Calculated properties

AsOF3 (arsenic oxytrifluoride) in P1
functional: r2SCAN+rVV10
electrons per atom (filled shells, As 4s): 0.6
band centre from the valence band top (filled shells, As 4s): -9.08 eV
electrons per atom (filled shells, As 4p): 1.0
band centre from the valence band top (filled shells, As 4p): -5.08 eV
electrons per atom (filled shells, O 2p): 4.9
band centre from the valence band top (filled shells, O 2p): -2.13 eV

intermetallic V5W4Al in P4/mmm
functional: r2SCAN
electrons per atom (filled shells, V 3d): 3.9
band centre from the Fermi level (filled shells, V 3d): -1.73 eV
electrons per atom (filled shells, W 5d): 5.0
band centre from the Fermi level (filled shells, W 5d): -2.26 eV
electrons per atom (filled shells, Al 3p): 2.5
band centre from the Fermi level (filled shells, Al 3p): -3.16 eV